{"compound": "SrAlSiN₃", "space_group": "P2₁", "method": "r2SCAN", "remark": "signs depend on the cell's orientation", "ionic contribution to the Pockels coefficient r22 [pm/V]": 0.69, "ionic contribution to the Pockels coefficient r61 [pm/V]": -0.05, "ionic contribution to the Pockels coefficient r41 [pm/V]": 0.29, "ionic contribution to the Pockels coefficient r63 [pm/V]": 0.27, "ionic contribution to the Pockels coefficient r52 [pm/V]": 0.24, "ionic contribution to the Pockels coefficient r32 [pm/V]": 0.48}
{"compound": "BaAlSiH", "space_group": "P3m1", "method": "r2SCAN", "remark": "signs depend on the cell's orientation", "ionic contribution to the Pockels coefficient r33 [pm/V]": 3.66, "ionic contribution to the Pockels coefficient r51 [pm/V]": 1.19, "ionic contribution to the Pockels coefficient r22 [pm/V]": 0.75, "ionic contribution to the Pockels coefficient r13 [pm/V]": 1.55}
{"compound": "Pb₃Zr₂TiO₉", "space_group": "Cm", "method": "r2SCAN", "remark": "signs depend on the cell's orientation", "ionic contribution to the Pockels coefficient r53 [pm/V]": 9.75, "ionic contribution to the Pockels coefficient r11 [pm/V]": 9.04, "ionic contribution to the Pockels coefficient r33 [pm/V]": -7.83, "ionic contribution to the Pockels coefficient r23 [pm/V]": -5.27, "ionic contribution to the Pockels coefficient r42 [pm/V]": -4.70, "ionic contribution to the Pockels coefficient r31 [pm/V]": 3.19}
{"compound": "niobium titanium phosphate (TiNb(PO₄)₃)", "space_group": "R3c", "method": "r2SCAN", "remark": "signs depend on the cell's orientation", "ionic contribution to the Pockels coefficient r51 [pm/V]": 0.30, "ionic contribution to the Pockels coefficient r13 [pm/V]": 0.29, "ionic contribution to the Pockels coefficient r22 [pm/V]": 0.32, "ionic contribution to the Pockels coefficient r33 [pm/V]": -0.19}
{"compound": "Y2MoSiO8", "space_group": "I-4", "method": "r2SCAN", "remark": "signs depend on the cell's orientation", "ionic contribution to the Pockels coefficient r41 [pm/V]": -2.01, "ionic contribution to the Pockels coefficient r63 [pm/V]": -1.41, "ionic contribution to the Pockels coefficient r51 [pm/V]": 0.90, "ionic contribution to the Pockels coefficient r13 [pm/V]": 0.60}
{"compound": "HgCd₂SeS₂", "space_group": "Cmc2₁", "method": "r2SCAN and r2SCAN+rVV10", "remark": "signs depend on the cell's orientation", "ionic contribution to the Pockels coefficient r33 [pm/V]": 5.23, "ionic contribution to the Pockels coefficient r23 [pm/V]": -2.28, "ionic contribution to the Pockels coefficient r42 [pm/V]": -1.54, "ionic contribution to the Pockels coefficient r13 [pm/V]": -1.08, "ionic contribution to the Pockels coefficient r51 [pm/V]": -1.10}
{"compound": "HgBeSe₂", "space_group": "I4̄2d", "method": "r2SCAN", "remark": "signs depend on the cell's orientation", "ionic contribution to the Pockels coefficient r63 [pm/V]": -8.75, "ionic contribution to the Pockels coefficient r41 [pm/V]": -1.95}
{"compound": "CuInGeS4", "space_group": "I-4", "method": "r2SCAN", "remark": "signs depend on the cell's orientation", "ionic contribution to the Pockels coefficient r51 [pm/V]": -0.01, "ionic contribution to the Pockels coefficient r13 [pm/V]": 0.27, "ionic contribution to the Pockels coefficient r41 [pm/V]": -1.41, "ionic contribution to the Pockels coefficient r63 [pm/V]": -1.09}